{"formula": "monoclinic ZrO2", "case": "Cl-F pair (Cl_O–F_O)", "xc": "HSE06", "remark": "shallow levels aren't counted", "highest stable charge [e]": 4, "lowest stable charge [e]": -2}
{"formula": "tetragonal Hf2MoAu", "sg": "No. 123", "xc": "HSE06", "lowest optical phonon at the zone centre (negative if imaginary) [cm⁻¹]": 70.45}
{"formula": "tetragonal TiRhPdGe", "sg": "No. 119", "xc": "r2SCAN", "net magnetic moment [μB/atom]": 0.00}
{"formula": "orthorhombic ErNiSi3", "sg": "No. 65", "xc": "r2SCAN", "plasma frequency [eV]": 4.30, "rms Fermi velocity [×10⁵ m/s]": 7.08, "resistivity times mean free path [×10⁻¹⁶ Ω m²]": 19.9, "lowest plasma frequency [eV]": 2.69, "highest plasma frequency [eV]": 5.05, "resistivity times mean free path along best axis [×10⁻¹⁶ Ω m²]": 15.0}
{"formula": "tetragonal Mg2RhAu", "sg": "No. 123", "xc": "r2SCAN", "volume [Å³/atom]": 15.8}
{"formula": "orthorhombic FeCoB", "sg": "No. 51", "xc": "HSE06", "theoretical band gap [eV]": 0.00}
{"formula": "double perovskite Ba2InSbO6", "case": "K incorporated on the Ba sublattice", "xc": "r2SCAN with HSE06 band edges", "remark": "further charges may be stable", "unpaired electrons (charge 0)": 1, "unpaired electrons (charge -1)": 0.00}
{"formula": "filled skutterudite Co4InSb12", "xc": "r2SCAN", "shear modulus [GPa]": 57.9, "Young's modulus [GPa]": 143, "Poisson ratio": 0.24, "density [g/cm³]": 7.90, "hydrostatic bulk modulus [GPa]": 90.4, "universal anisotropy index": 0.28}